compound & symmetry & functional & result \\
\hline
Ti3Pt & Pm-3n & r2SCAN+SOC & unit cell volume 126.4 Å³; number of formula units Z 2 \\
Nb5Mo & P4/mmm & r2SCAN+rVV10 & unit cell volume 104.4 Å³; number of atoms in the cell 6; volume per atom 17.40 Å³ \\
Mg3Cu2O4Cl2 & I4/mmm & DFT-r2SCAN & unit cell volume 293.3 Å³; number of atoms in the cell 22 \\
cubic OsHg$_{3}$ & #221 & DFT-r2SCAN & unit cell volume (4 atoms) 74.32 Å³ \\